First-principles data

| compound | symmetry | functional | result |
|---|---|---|---|
| TaZr3Sb2As2 | No. 187 | PBEsol | unit cell volume (Z = 2) 337.9 Å³ |
| MgHg2SeTe2 | P3m1 | PBE0 | cell volume V (6 atoms) 196.4 Å³ |
| NiScSi | No. 62 | r²SCAN | unit cell volume (12 atoms) 176.6 Å³ |
| WVP2 | No. 26 | LDA | volume of the conventional unit cell 107.1 Å³; number of atoms in the cell 8; volume per atom 13.39 Å³ |